When the (101) face of TaRh in #123 is calculated with DFT (r2SCAN), the ΔE_O* (r2SCAN) is -2.437 eV.